compound; space group; functional; result
magnesium zirconium oxide Mg2ZrO4; C2/m, no. 12; r²SCANh; average volume per atom 13 Å³ per atom
RbLi2Ga2(BO3)3; P2/c, no. 13; r²SCAN; "phonon cut-off frequency ν_max 1450 cm^-1; maximum longitudinal phonon frequency at the Gamma point 1448 cm^-1; phonon band center 515 cm^-1; θD (from mean phonon frequency) 988 K; width of the widest forbidden frequency range between phonon bands 188 cm^-1; ZPE 95.8 meV atom⁻¹"
intermetallic HfPtPd2; P4/mmm, no. 123; HSE12; calculated band gap Eg 0.0 eV
intermetallic Ca2Pd3Zn; R-3m, no. 166; r²SCAN; ρλ along the worst axis 21.2 ×10⁻¹⁶ Ω m²
intermetallic LaY5Rh6; Immm, no. 71; r²SCAN; "plasma energy 3.89 eV; root-mean-square Fermi velocity 4.78 ×10⁵ m/s; ρλ 17.1 ×10⁻¹⁶ Ω m²; lowest free-carrier plasma energy 3.54 eV; maximum plasma energy ħω_p 4.12 eV; ρ × λ (best axis) 15.3 ×10⁻¹⁶ Ω m²"
intermetallic CaGa2Al4; P42/mnm, no. 136; r²SCAN; "bare intraband plasma frequency ħω_p 5.44 eV; smallest principal Drude plasma energy ħω_p 4.72 eV; lowest plasmon energy 14.17 eV; localized surface plasmon resonance quality factor −ε1/ε2 at 633 nm 0.61; solar absorptivity of the opaque material 27 %; daylight transmission at 10 nm thickness 11 %"
Ag2HgSiTe2Se2; C2, no. 5; HSE06; "calculated minimum direct band gap 1.01 eV; calculated SOC-corrected band gap 0.86 eV; calculated minimum vertical band gap in the presence of SOC 0.86 eV"
C7H6N2; P21; HSE06; "calculated minimum direct band gap 4.39 eV; calculated SOC-corrected band gap 4.23 eV"